Calculated properties

HISS run on Ba2GeO4 (barium orthogermanate) [I4/mmm] finished: volume of the unit cell = 203.7 Å³, number of formula units Z = 2
PBEsol run on cubic Laves phase Mn2U (remark: doubtful) finished: volume of the unit cell = 330.3 Å³, number of formula units Z = 8
r2SCAN run on Ba2NF [Fd-3m] finished: volume of the unit cell = 1464 Å³, number of atoms in the cell = 64
HSE06 run on B3Pt [P-6m2] finished: volume of the unit cell (Z = 1) = 35.11 Å³
LDA run on rock-salt lanthanum monoselenide finished: volume of the unit cell (8 atoms) = 213.8 Å³
r2SCAN run on O3Pb2Rb2 [I213] finished: volume of the unit cell (28 atoms) = 673.7 Å³
rev-vdW-DF2 run on TaGe2 [I4/mmm] finished: volume of the unit cell = 97.45 Å³, number of atoms in the cell = 6
r2SCAN+rVV10 run on AlH8N4Rb [P4/n] finished: volume of the unit cell = 259.0 Å³, number of atoms in the cell = 28
PBE run on cubic perovskite calcium titanium oxide finished: volume of the unit cell = 58.72 Å³, number of formula units Z = 1
BEEF-vdW run on inverse perovskite AlCYb3 finished: volume of the unit cell = 125.8 Å³, number of atoms in the cell = 5
rev-vdW-DF2 run on ordered CuI0.5Br0.5 [P-4m2] finished: volume of the unit cell (4 atoms) = 100.6 Å³
vdW-DF3-opt2 run on CdGaNaO4Zn [I-4] finished: volume of the unit cell = 215.8 Å³, number of formula units Z = 2
r2SCAN run on B2Cr2Ir [Pnnm] finished: volume of the unit cell (Z = 4) = 198.2 Å³
LDA run on Cu2STe2 [C2/m] finished: volume of the unit cell (20 atoms) = 430.3 Å³
PET-OMAD-S (machine-learned potential) run on TiTaNbAl [F-43m] finished: volume of the unit cell (Z = 4) = 267.0 Å³
PBEsol run on Al2As3Bi2Ga3 [R3m] finished: volume of the unit cell (hexagonal axes, Z = 3) = 788.3 Å³, volume per atom = 26.28 Å³
SCAN run on cubic perovskite potassium magnesium trifluoride finished: volume of the unit cell (Z = 1) = 61.90 Å³
r2SCAN run on Cu2Mg2P4Sr3 [P-3m1] finished: volume of the unit cell (Z = 1) = 239.4 Å³
PET-OMat-S (machine-learned potential) run on CuP2U [P4/nmm] finished: volume of the unit cell (8 atoms) = 132.7 Å³
r2SCAN run on AlF6InLi2 [Imm2] finished: volume of the unit cell (20 atoms) = 256.8 Å³
r2SCAN run on CsCl-type CuGd finished: volume of the unit cell = 42.50 Å³, number of atoms in the cell = 2
HSE06+D3(BJ) run on NbSSe7Sn3 [P3m1] finished: volume of the unit cell = 277.0 Å³, number of formula units Z = 1
HSE06 run on AsO3Tl [R-3] finished: volume of the unit cell (hexagonal axes, Z = 6) = 548.1 Å³
PBEsol run on Ca4Se3Te [Pm-3m] finished: volume of the unit cell = 214.7 Å³, number of formula units Z = 1
r2SCAN run on B4DyFe [P2/m] finished: volume of the unit cell = 343.1 Å³, number of atoms in the cell = 36
r2SCAN run on Be2Ca3Si4 [C2/m] finished: volume of the unit cell (Z = 2) = 349.0 Å³, volume per atom = 19.39 Å³
PET-MAD-S 1.6+D3(BJ) (machine-learned potential) run on 4H-silicon carbide finished: volume of the unit cell (Z = 4) = 81.97 Å³
r2SCAN run on TcFe5 [P-3m1] finished: volume of the unit cell (6 atoms) = 73.38 Å³
r2SCAN run on C2NbOs6Ta [P4/mmm] finished: volume of the unit cell (10 atoms) = 133.7 Å³, volume per atom = 13.37 Å³
PBE run on zinc-blende BP [F-43m] finished: volume of the unit cell (8 atoms) = 94.03 Å³
PBEsol run on Nb7Co6 [R-3m] finished: volume of the unit cell (hexagonal axes) = 538.0 Å³, number of formula units Z = 3, volume per atom = 13.79 Å³
PBE+U run on F6HgMn2 [P42/mnm] finished: volume of the unit cell = 269.1 Å³, number of atoms in the cell = 18